The (11-1) surface of V(PO4)F (C2/c) (ending in half a plane of O over P, half a plane of O and 2 O, from the bulk band edges) was studied in HSE06, where its surface ionisation energy equals 11.12 eV.
SrNi2In5 (Immm) was studied in r²SCAN, where its volume equals 22.1 Å3/atom.
orthorhombic CsUAuSe₃ (Cmcm) was studied in r²SCAN, where its total magnetic moment per atom equals 0.33 Bohr magnetons per atom.
Within r²SCAN+SOC, orthorhombic K₂AuBrCl₃ (Amm2) (remark: doubtful: a missing or small moment may come from starting with too little spin, or none) is found to have a calculated bandgap of 0.00 eV.
tetragonal SmNi₂Si₂ (I4/mmm) was studied in r²SCAN, where its per-atom electron population of the occupied Sm(5d) states equals 2.4, its centroid of the occupied Sm 5d PDOS (E_F = 0) equals -2.82 eV, its per-atom electron population of the occupied Ni(3d) states equals 8.9, its centroid of the occupied Ni 3d PDOS (E_F = 0) equals -2.27 eV, its per-atom electron population of the occupied Si(3p) states equals 3.0 and its centroid of the occupied Si 3p PDOS (E_F = 0) equals -3.48 eV.
trigonal AgAuF₆ (P312) was studied in r²SCAN, where its electron Fröhlich parameter α_e equals 1.07, its electron polaron stabilization energy equals 18 meV, its polaron effective mass m*_p (electron) equals 1.6 m_0 and its average LO phonon energy equals 17 meV.
monoclinic Zr₂WTiTe₈ (C2/m) (ε_biax = -4.5% in the (100) plane, all other strains zero) was studied in MGGAC, where its D(E) averaged from about 0.4 eV below to about 0.4 eV above E_F equals 0.486 states/eV per atom.
Within r²SCAN+rVV10, monoclinic KIn₂UBr₈ (P2/m) is found to have a ΔE_hull of 136 meV atom⁻¹, a crystal binding energy relative to isolated atoms of 3.27 eV per atom and a crystallographic density D_x of 4.39 g/cc.
K2CoCr4O14·2H2O (P-1) was studied in r²SCAN+U, where its ΔE_hull equals 2 meV atom⁻¹ and its crystallographic density D_x equals 2.78 g/cc.
rhombohedral In₂Ga₃NAs₄ (R3m) was studied in PET-MAD-S 1.6 (machine-learned potential), where its volume equals 22.3 Å3/atom.
Within PBEsol, cubic NaKHgTe (F4̄3m) (remark: without LO-TO splitting) is found to have a highest optical phonon frequency at Γ of 138 1/cm.
ZrCoPdIn (F-43m) was studied in r²SCAN+SOC, where its orbital magnetic moment of cobalt with spins along c equals 0.060 Bohr magnetons, its orbital magnetic moment of palladium with spins along c equals 0.007 Bohr magnetons, its Co orbital magnetic moment (spin quantization axis along a) equals 0.061 Bohr magnetons and its Pd orbital magnetic moment (spin quantization axis along a) equals 0.000 Bohr magnetons.
Within r²SCAN, rhombohedral CuCmO₂ (R3̄m) is found to have a VB1–VB2 splitting in the spin channel of the VBM of 0.00 eV.
rhombohedral MgTiMo(PO₄)₃ (R3c) was studied in r²SCAN+U, where its spontaneous magnetization equals 0.16 T.
Lanthanum replacing hafnium neighboring titanium replacing hafnium (LaHf–TiHf) in HfZrO₄ (Pc) (ordered alloy) was studied in r²SCAN (remark: the host may rearrange around La_Hf–Ti_Hf(+1); the host may rearrange around La_Hf–Ti_Hf(+2)), where its (2+/1+) CTL above the VBM equals -0.44 eV.
a (010)-oriented triclinic IrP₃O₉ surface (P1̄) (terminated by a half-occupied layer of O over a half-occupied layer of Ir, a half-occupied layer of O and O, from the bulk band edges) was studied in r²SCAN, where its surface ionisation energy equals 7.92 eV.
monoclinic BaAu₂Al₂ (C2/m) (0.5 GPa) was studied in MS2, where its volume equals 22.8 Å3/atom.
monoclinic Bi₆S₂Te₇ (C2/m) was studied in PET-MAD-S 1.6 (machine-learned potential), where its E_f equals -0.30 eV per atom.
tetragonal CeEuCu₄Si₄ (P4/mmm) was studied in r²SCAN, where its total magnetic moment per atom equals 0.60 Bohr magnetons per atom.
Within r²SCAN, Rh5Ir (Amm2) is found to have a volume-normalised absorption cross-section of a small spherical particle in water over 400–700 nm of 6.7 μm²/μm³ and a volume-normalised absorption cross-section of a small spherical particle in water over 700–1350 nm of 1.9 μm²/μm³.
Within SevenNet-0 (machine-learned potential), orthorhombic VCrW₆ (Pmmm) (SL with (m, n) = (1, 1)) is found to have a Voigt–Reuss–Hill shear modulus of 38.32 GPa, a Young's modulus E in the Hill approximation of 110.1 GPa, a Poisson's ratio (Voigt–Reuss–Hill average) of 0.437, a longitudinal wave speed c_L in a polycrystal of 4.590 km s⁻¹, a transverse sound velocity v_t of the polycrystalline aggregate of 1.536 km s⁻¹ and a θ_D from elastic constants of 209.1 K.
Within r²SCAN+SOC, Mg2FePd9 (P4/mmm) is found to have a magnetic anisotropy energy density of -0.18 MJ/m³ and a spin magnetisation of 0.31 T.
Within r²SCAN, Ra2Sn (Fm-3m) is found to have a volume of 54.0 Å3/atom.
Within r²SCAN, orthorhombic Ca₂NiPtP₂ (Pmc2₁) is found to have an elastic stiffness constant C11 of 147 GPa, an elastic stiffness constant C12 of 41.5 GPa, an elastic stiffness constant C13 of 50.3 GPa, an elastic stiffness constant C22 of 244 GPa, an elastic stiffness constant C23 of 72.1 GPa and an elastic stiffness constant C33 of 195 GPa.
Within r²SCAN, a (110)-oriented tetragonal Re₅Al₃ surface (P4/mmm) is found to have a surface energy of 2.53 J/m².
trigonal AgTaTeO₆ (P312) was studied in HSE06, where its volume equals 14.2 Å3/atom.
WPt4 (I4/m) was studied in r²SCAN, where its density of states at the Fermi level with spin-orbit coupling equals 0.80 per eV per atom and its cohesive energy E_c including the spin-orbit interaction equals 5.89 eV per atom.
Within MS1, a (110)-oriented tetragonal MoCu surface (P4/mmm) (9.1 Å slab) is found to have a D(E) averaged from about 0.2 eV below to about 0.2 eV above E_F of 1.170 states/eV per atom.
Sm on Zn's site in ZnWO4 (P2/c) was studied in HSE06 (remark: further charges may be stable; 4f levels left out), where its (1+/0) CTL above the VBM equals 4.01 eV and its (1+/0) CTL below the CBM equals 0.38 eV.
Within r²SCAN+rVV10 and r²SCAN, AgCdAlTe3 (Cm) is found to have a wavenumber ν̃ of the most intense IR line of 242 1/cm, an intensity of the strongest infrared line of 324 km/mol, a total IR intensity of 1083 km/mol and a highest infrared-active longitudinal optical mode frequency of 346 1/cm.
orthorhombic Co₇Ni₂ (Cmcm) was studied in r²SCAN, where its maximum local magnetic moment equals 1.92 Bohr magnetons, its spontaneous magnetization equals 1.68 T, its magnitude of the spin polarisation P at the Fermi energy equals 66 % and its magnetic energy difference ΔE = E_other − E_FM (lowest-energy other order) equals 128 meV per magnetic atom.
Within r²SCAN, Sc5Mg4Cu (P4/mmm) is found to have a volume-normalised absorption cross-section of a small spherical particle in water over 400–700 nm of 25 μm²/μm³ and a volume-normalised absorption cross-section of a small spherical particle in water over 700–1350 nm of 6.9 μm²/μm³.